ordered Hf0.75Zr0.25O2 (I-42m, tetragonal) / r²SCAN / EFG tensor eigenvalue V_zz for Zr 5.96 ×10²¹ V/m² / EFG asymmetry (Zr) 0.00 / magnitude of e²qQ/h at the Zr site 25.3 MHz / highest nuclear quadrupole resonance frequency of zirconium 7.60 MHz
CuIn5IrLa (Imm2, orthorhombic) / r²SCAN / volume 22.5 Å^3/atom
Br9Nb2S4Tl5 (Immm, orthorhombic) / HSE06 / optical dielectric constant 5.01 / index of refraction 2.24 / birefringence 0.159 / sub-gap reflectivity R 0.146 / α_e 78.3 Å³ per formula unit
CeHf7O16 (P-1, triclinic) / r²SCAN / elastic constant C44 112 GPa / elastic constant C55 108 GPa / elastic constant C66 71.6 GPa / elastic constant C14 -2.6 GPa / elastic constant C15 -30.2 GPa / elastic constant C16 9.3 GPa